Calculated properties

compound  symmetry  method  result
InScN2  P-6m2  SevenNet-0 (machine-learned potential)  unit cell volume (4 atoms) 57.15 Å³; volume per atom 14.29 Å³
Pt2Cu  P-3m1  LDA  unit cell volume (Z = 1) 40.77 Å³